DFT results

| Compound | Symmetry | Theory | C13 [GPa] | C33 [GPa] | C44 [GPa] | Polycrystalline Poisson's ratio ν (Hill average) | Longitudinal sound velocity v_l (polycrystalline) [km s⁻¹] | Aggregate shear-wave velocity V_S [km s⁻¹] |
|---|---|---|---|---|---|---|---|---|
| CsBeSb | P-6m2, hexagonal | PBEsol | 7.15 | 56.98 | 14.31 | 0.217 | 3.596 | 2.163 |